Crystal  Symmetry  Method  Result
rubidium lead trichloride (RbPbCl3)  No. 140  MACE-MPA-0 (machine-learned potential)  volume of the conventional unit cell 710.6 Å³; number of formula units Z 4
Mg6S5Se  C222  PBEsol  unit-cell volume 555.1 Å³; number of atoms in the cell 24; volume per atom 23.13 Å³
K2PdC2  No. 164  PBEsol  unit cell volume 117.3 Å³; number of atoms in the cell 5
Ga2BNP2  No. 8  MACE-MPA-0 (machine-learned potential)  volume of the conventional unit cell 174.3 Å³; number of atoms in the cell 12
LiSnO(AsO4)  No. 15  r2SCAN  conventional cell volume (32 atoms) 405.4 Å³; volume per atom 12.67 Å³
alpha-LiAlO2  R-3m  rigid-ion Morse (force field)  conventional cell volume (hexagonal axes, Z = 3) 95.33 Å³
ZrMnRh2  No. 225  PBEsol  cell volume 246.3 Å³; number of formula units Z 4; volume per atom 15.39 Å³
TlIn3O3(OH)5F  No. 31  HSE06+D3  unit-cell volume (36 atoms) 375.5 Å³; volume per atom 10.43 Å³
magnesium telluride (MgTe)  No. 186  PET-OMat-S (machine-learned potential)  conventional cell volume 276.2 Å³; number of formula units Z 4; volume per atom 34.52 Å³
V2Al3  No. 12  r2SCAN  volume of the unit cell 143.3 Å³; number of formula units Z 2
Y6InAgZn4  No. 139  MACE-MPA-0 (machine-learned potential)  unit-cell volume (24 atoms) 570.9 Å³
PbGe2SSe2  No. 44  r2SCAN  cell volume 300.0 Å³; number of formula units Z 2; volume per atom 25.00 Å³
nickel disilicide (NiSi2)  No. 225  r2SCAN  unit cell volume (12 atoms) 156.1 Å³
NiIn3  No. 12  PBE  unit cell volume 175.5 Å³; number of atoms in the cell 8
CsCu2GaSe3  No. 40  r2SCAN+rVV10  unit cell volume (Z = 4) 666.4 Å³
K2UBr6  No. 225  PBEsol  cell volume 1245 Å³; number of formula units Z 4